DFT results

DFT (r2SCAN) predicts that ThPt₂Si₂ (space group P4/nmm) has an imaginary part of the interband dielectric function at 3 eV of 15 and an imaginary part of the interband dielectric function at 5 eV of 10.
DFT (r2SCAN) predicts that Sr₂CuGe₂Si (space group Fmmm) has an imaginary part of the interband dielectric function at 3 eV of 12 and an imaginary part of the interband dielectric function at 5 eV of 7.5.
DFT (r2SCAN) predicts that Zr₂Pd₂Ga₃ (space group C2/m) has an imaginary part of the interband dielectric function at 0.5 eV of 49, an imaginary part of the interband dielectric function at 0.75 eV of 34, an imaginary part of the interband dielectric function at 1 eV of 38, an imaginary part of the interband dielectric function at 1.25 eV of 37, an imaginary part of the interband dielectric function at 1.5 eV of 26 and an imaginary part of the interband dielectric function at 2 eV of 19.
DFT (r2SCAN) gives Zr2AuZn6 (space group P-3m1) an imaginary part of the interband dielectric function at 0.5 eV of 85, an imaginary part of the interband dielectric function at 0.75 eV of 62, an imaginary part of the interband dielectric function at 1 eV of 41, an imaginary part of the interband dielectric function at 1.25 eV of 30, an imaginary part of the interband dielectric function at 1.5 eV of 22 and an imaginary part of the interband dielectric function at 2 eV of 18.
DFT (r2SCAN) predicts that Sc6SiP2Se3 (space group C2/m) has an imaginary part of the interband dielectric function at 3 eV of 8.4 and an imaginary part of the interband dielectric function at 5 eV of 8.9.
DFT (r2SCAN) predicts that Ir₂PdZn₉ (space group P4/mmm) has an imaginary part of the interband dielectric function at 3 eV of 8.7 and an imaginary part of the interband dielectric function at 5 eV of 8.5.
DFT (r2SCAN) gives La₂PdP₂ (space group P6₃/mmc) an imaginary part of the interband dielectric function at 3 eV of 8.0 and an imaginary part of the interband dielectric function at 5 eV of 7.2.
DFT (r2SCAN) predicts that TiCuSn (space group P6₃/mmc) has an imaginary part of the interband dielectric function at 0.5 eV of 42, an imaginary part of the interband dielectric function at 0.75 eV of 42, an imaginary part of the interband dielectric function at 1 eV of 32, an imaginary part of the interband dielectric function at 1.25 eV of 25, an imaginary part of the interband dielectric function at 1.5 eV of 19 and an imaginary part of the interband dielectric function at 2 eV of 14.
DFT (r2SCAN) gives Ca₃LaB₂₄ (space group Cmmm) an imaginary part of the interband dielectric function at 3 eV of 5.6 and an imaginary part of the interband dielectric function at 5 eV of 8.3.
DFT (r2SCAN) predicts that YNiAs₂ (space group P4/nmm) has an imaginary part of the interband dielectric function at 0.5 eV of 123, an imaginary part of the interband dielectric function at 0.75 eV of 62, an imaginary part of the interband dielectric function at 1 eV of 34, an imaginary part of the interband dielectric function at 1.25 eV of 19, an imaginary part of the interband dielectric function at 1.5 eV of 11 and an imaginary part of the interband dielectric function at 2 eV of 11.
DFT (r2SCAN) predicts that La5Zn2Sn5 (space group C2/m) has an imaginary part of the interband dielectric function at 0.5 eV of 36, an imaginary part of the interband dielectric function at 0.75 eV of 38, an imaginary part of the interband dielectric function at 1 eV of 30, an imaginary part of the interband dielectric function at 1.25 eV of 24, an imaginary part of the interband dielectric function at 1.5 eV of 21 and an imaginary part of the interband dielectric function at 2 eV of 17.
DFT (r2SCAN) gives MgMnPt₂ (space group P4/mmm) an imaginary part of the interband dielectric function at 0.5 eV of 51, an imaginary part of the interband dielectric function at 0.75 eV of 52, an imaginary part of the interband dielectric function at 1 eV of 43, an imaginary part of the interband dielectric function at 1.25 eV of 28, an imaginary part of the interband dielectric function at 1.5 eV of 22 and an imaginary part of the interband dielectric function at 2 eV of 16.
r2SCAN+rVV10 predicts that Ba₃La₃MgSe₈ (space group R3̄m) has an imaginary part of the interband dielectric function at 3 eV of 1.3 and an imaginary part of the interband dielectric function at 5 eV of 6.0.
DFT (r2SCAN) predicts that Sc₆Ru₂Bi (space group Immm) has an imaginary part of the interband dielectric function at 0.5 eV of 52, an imaginary part of the interband dielectric function at 0.75 eV of 43, an imaginary part of the interband dielectric function at 1 eV of 36, an imaginary part of the interband dielectric function at 1.25 eV of 29, an imaginary part of the interband dielectric function at 1.5 eV of 26 and an imaginary part of the interband dielectric function at 2 eV of 19.
DFT (r2SCAN) gives YHfPd2 (space group P4/mmm) an imaginary part of the interband dielectric function at 3 eV of 5.8 and an imaginary part of the interband dielectric function at 5 eV of 12.
DFT (r2SCAN) gives LaScZn₂ (space group P4/mmm) an imaginary part of the interband dielectric function at 3 eV of 9.0 and an imaginary part of the interband dielectric function at 5 eV of 7.2.